Computed values

With BSE on r²SCAN, we obtain for NH4F (P-43m) a X-ray linear dichroism (XLD) at the nitrogen K edge of 0.000 Mb and an E_CBM − E_peak for the first N K-edge XANES peak (BSE) of 1.3 eV.

Calculations on (NF4)(HF2) (I-4m2) with BSE on r²SCAN yield a X-ray linear dichroism (XLD) at the nitrogen K edge of 1.812 Mb and an E_CBM − E_peak for the first N K-edge XANES peak (BSE) of 7.7 eV.